| Crystal | Symmetry | System | Method | Result |
|---|---|---|---|---|
| Tb4RhCd | F-43m, no. 216 | - | r2SCAN | number of electrons per f.u. not assigned to any atom 0.05 |
| cubic pyrochlore yttrium digermanate | - | electron transport | HSE06 + SOC | thermoelectric power (TEP) at 900 K with doping of 1e+18 per cubic centimetre -496 uV/K; thermoelectric power (TEP) at 900 K with doping of 1e+19 per cubic centimetre -301 uV/K; thermoelectric power (TEP) at 900 K with doping of 1e+20 per cubic centimetre -127 uV/K |
| GeIrO3 | P-1, no. 2 | - | r2SCAN | largest atom-resolved magnetic moment 0.21 Bohr magnetons; magnetization 0.00 T; abs((N_↑ − N_↓)/(N_↑ + N_↓)) at E_F 0.00 %; energy of the lowest non-ferromagnetic order relative to the ferromagnetic state -5 meV per magnetic atom |
| Hf6FeSe2 | P-62m, no. 189 | - | r2SCAN | shear elastic modulus 75.5 GPa; Young modulus 191 GPa; Poisson's ratio (μ) 0.27; crystallographic density D_x 12.7 g/cm3; bulk modulus B 136 GPa; A_U 0.19 |
| TlSrFe2Cl8 | C2/m, no. 12 | - | r2SCAN+U+rVV10 | N(E_F) including spin-orbit coupling 0.70 per eV per atom |
| beta-germanium(IV) selenide | P21/c, no. 14 | - | r2SCAN+rVV10 | one-dimensional rms displacement of Ge atoms at 298 K 0.143 Å; one-dimensional rms displacement of Se atoms at 298 K 0.168 Å |
| Sn2Si7C | R3m | - | PBEsol | DOS near E_F (about ±0.2 eV) 0.119 states/eV per atom; shear modulus (VRH average) 48.41 GPa; E_Hill 122.3 GPa; second-order elastic constant C11 153.4 GPa; second-order elastic constant C12 49.20 GPa; second-order elastic constant C13 46.76 GPa |
| CaCl2 (100)/Si (111) heterojunction, fit 3 | - | - | r2SCAN+rVV10 with HSE06 band edges | valence band offset ΔE_v (positive if lower in the substrate) -4.05 eV; conduction band offset ΔE_c (positive if lower in the substrate) 1.88 eV |
| CaF2 (111)/SiO2 (101) (I-42d) junction, fit 2 | - | - | r2SCAN+rVV10 | shortest nearest-neighbour distance across the interface 1.60 Å |
| Na4PuO5 | I4/m | - | r2SCAN+U | number of electrons in occupied 6d states per Pu atom 1.7; VBM-referenced center of mass of the occupied Pu 6d partial DOS -3.37 eV; number of electrons in occupied 5f states per Pu atom 4.7; VBM-referenced center of mass of the occupied Pu 5f partial DOS -1.95 eV; number of electrons in occupied 2p states per O atom 4.8; VBM-referenced center of mass of the occupied O 2p partial DOS -2.28 eV |
| MgZr4Pd | P4/mmm, no. 123 | - | r2SCAN | resistivity × MFP, worst axis 29.0 ×10⁻¹⁶ Ω m² |
| MoS0.5Te1.5 | P63/mmc | random alloy | HSE06 | calculated energy band gap 1.2 eV |
| Ta3AlC2 (0001)/NbB (010) junction | - | - | r2SCAN+rVV10 | ideal work of separation (W_sep) 4.73 J/m2; shortest nearest-neighbour distance across the interface 2.70 Å; work function of the film minus that of the substrate 0.96 eV |
| Mg2ZrRh4Sn | P4/mmm | - | r2SCAN | unscreened Drude plasma frequency ħω_p 3.37 eV; smallest principal Drude plasma energy ħω_p 3.21 eV; lowest plasmon energy 15.42 eV; α_s (opaque sample) 47 %; VLT (10 nm film) 22 %; width of the hyperbolic region 0.00 eV |
| Ba2O(SO4) | C2/m | - | r2SCAN | number of electrons in occupied 5p states per Ba atom 5.9; VBM-referenced center of mass of the occupied Ba 5p partial DOS -11.17 eV; number of electrons in occupied 3p states per S atom 1.2; VBM-referenced center of mass of the occupied S 3p partial DOS -7.65 eV; number of electrons in occupied 2p states per O atom 5.1; VBM-referenced center of mass of the occupied O 2p partial DOS -3.70 eV |
| BeInAlSe4 | I-4, no. 82 | - | r2SCAN | m_e* in the ab plane 0.20 m_0; electron effective mass along the c axis 0.52 m_0 |